Simulation summary

According to r2SCAN meta-GGA, CaCuScSe3 [Cmcm] has an E above hull of 8 meV atom⁻¹, a cohesive energy per atom of 4.57 eV/atom and a density of 4.95 g/cm^3. According to r2SCAN meta-GGA, AlPt9Mn2 [P4/mmm, No. 123] has a formation energy from the elements of -0.58 eV/atom. At the r2SCAN+rVV10 level, ULaO2I2 [P4mm, No. 99] shows a La 5d electron count per atom (filled states) of 1.3, a DOS-weighted average of E − E_VBM over occupied La 5d states of -5.74 eV, a La 4f electron count per atom (filled states) of 0.2, a DOS-weighted average of E − E_VBM over occupied La 4f states of -4.83 eV, a U 6d electron count per atom (filled states) of 1.4 and a DOS-weighted average of E − E_VBM over occupied U 6d states of -5.55 eV. According to PBEsol+SOC, Au3Ca2P [R-3m, No. 166] has a calculated band gap of 0.00 eV. According to r2SCAN with HSE06 band edges, the Se vacancy (V_Se) in CuTb3SiSe7 [P63, No. 173] (6c lattice site at (0.1, 0.58, 0.74) in reduced coordinates) (remark: further charges may be stable; 4f levels left out) has a (2+/0) transition level above the valence band of 0.89 eV and a (2+/0) transition level below the conduction band of 1.47 eV. At the r2SCAN meta-GGA level, ordered Hf0.25Ti0.75Mn [P4/mmm, No. 123] shows a spectral position of the reflectivity minimum of 520 nm and a reflectivity at the dip wavelength of 37 %. At the r2SCAN+rVV10 level, a (10-14) slab of Eu2PI [R-3m, No. 166] (outermost layer Eu, subsurface PI) shows an average surface stress (fxx + fyy)/2 (positive in tension) of 0.3 N/m. According to PBEsol+DMFT, GaNb2C MAX phase [P63/mmc, No. 194] has a calculated band gap of 0.00 eV.